compound & symmetry & case & method & upper cut-off frequency enclosing 50% of the integrated spectral thermal conductivity κ(ω) for 100 nm grains [cm⁻¹] & upper cut-off frequency enclosing 90% of the integrated spectral thermal conductivity κ(ω) for 100 nm grains [cm⁻¹] \\
\hline
CsAsOF4 & P21/c & at 300 K & DFT (r2SCAN) & 31 & 371 \\
La3MgAlSe7 & P63 & at 300 K & r2SCAN+rVV10 & 37 & 121 \\